PbTi2O6 (C2/m)
functional: DFT (r2SCAN)
hole effective mass at 7° from the c axis: 0.90 m_0
m_h* (∥ b): 3.8 m_0
m_h* (7° from a*): 3.8 m_0